| Formula | Space group | Method | Remark | Result |
|---|---|---|---|---|
| ZrCoSi3 | Cmmm, no. 65 | r²SCAN | - | absorption of a small sphere in water (400 to 700 nm) 11 μm²/μm³; absorption of a small sphere in water (700 to 1350 nm) 5.3 μm²/μm³ |
| AuAg4Zn4 | I4/mmm | GGA-PBEsol | without LO-TO splitting | top optical phonon 165 cm-1 |